HoPdBi [F-43m], Sb on Bi's site, in the growth that favours it most
functional: r²SCAN with HSE06 band edges
energy of defect formation with the Fermi level at the gap centre: 0.03 eV

CaTe2 (calcium telluride) [Pa-3], Se(Te) center, optimal growth conditions for forming the defect
functional: r²SCAN+rVV10 with HSE06 band edges
remark: further charges may be stable
energy of defect formation with the Fermi level at the gap centre: 0.46 eV

RuAsP [Pmn21], S(P) center, optimal growth conditions for forming the defect
functional: r²SCAN with HSE06 band edges
remark: further charges may be stable
energy of defect formation with the Fermi level at the gap centre: 0.17 eV

Tm6UO12 (thulium uranium oxide) [R-3], Vac(Tm) center, optimal growth conditions for forming the defect
functional: r²SCAN with HSE06 band edges
energy of defect formation with the Fermi level at the gap centre: 5.04 eV

sinoite (Si2ON2), O(i) center, optimal growth conditions for forming the defect
functional: r²SCAN with HSE06 band edges
remark: further charges may be stable
energy of defect formation with the Fermi level at the gap centre: 4.48 eV

C17H17O5P [P21], Vac(H) center, Wyckoff position 2a at (0.45, 0.4, 0.39), chemical potentials set by the host's decomposition phases
functional: r²SCAN+rVV10 with HSE06 band edges
remark: further charges may be stable
energy of defect formation with the Fermi level at the gap centre: 2.30 eV

Tb2S3 [Pnma], S vacancy, site 4c at 0.27 0.25 0.2, in the growth that favours it most
functional: r²SCAN with HSE06 band edges
remark: further charges may be stable; Its formation energy is below zero at every Fermi level, so either the crystal takes up this defect in bulk, or a competing phase that would limit it isn't listed
energy of defect formation with the Fermi level at the gap centre: -1.33 eV

Ba4Zr3O10 [I4/mmm], Ba vacancy, site 4e at 0 0 0.3, in the growth that favours it most
functional: r²SCAN with HSE06 band edges
remark: further charges may be stable
energy of defect formation with the Fermi level at the gap centre: 0.79 eV

C8H20Cl4N2Pb [P21/c], H vacancy, site 4e at 0.48 0.71 0.28, in equilibrium with the phases into which the crystal would decompose
functional: r²SCAN+rVV10 with HSE06 band edges
remark: further charges may be stable; By its imaginary polar vibration the perfect crystal would distort at 0 K, and these numbers are for the undistorted form
energy of defect formation with the Fermi level at the gap centre: 1.72 eV

cubic Lu2O3, Zr(Lu) center, Wyckoff 8a (0, 0, 0), at the chemical potential limit that most favors the defect
functional: r²SCAN with HSE06 band edges
remark: further charges may be stable
energy of defect formation with the Fermi level at the gap centre: -1.48 eV

AgCuAl2Te4 (silver copper aluminum telluride) [I-4], Vac(Ag) center, optimal growth conditions for forming the defect
functional: r²SCAN+rVV10 with HSE06 band edges
energy of defect formation with the Fermi level at the gap centre: -0.36 eV

Mg2HgTe3 [Cc], Te vacancy, site 4a at 0.37 0.09 0.12, in the growth that favours it most
functional: r²SCAN+rVV10 with HSE06 band edges
remark: further charges may be stable
energy of defect formation with the Fermi level at the gap centre: 1.92 eV

trigonal Li3SmSb2 [P-3m1], Mg atom occupying a Sm lattice site, in the growth that favours it most
functional: r²SCAN with HSE06 band edges
energy of defect formation with the Fermi level at the gap centre: 0.63 eV

YCo3O6 [C2/m], interstitial O, in equilibrium with the phases into which the crystal would decompose
functional: r²SCAN with HSE06 band edges
remark: further charges may be stable
energy of defect formation with the Fermi level at the gap centre: 2.40 eV

SrCu2GeSe4 [Ama2], Ge(Cu) center, optimal growth conditions for forming the defect
functional: r²SCAN with HSE06 band edges
remark: further charges may be stable
energy of defect formation with the Fermi level at the gap centre: 1.34 eV

In7GaP8 (indium gallium phosphide) [F-43m], Vac(Ga) center, optimal growth conditions for forming the defect
functional: r²SCAN+rVV10 with HSE06 band edges
remark: further charges may be stable
energy of defect formation with the Fermi level at the gap centre: 2.30 eV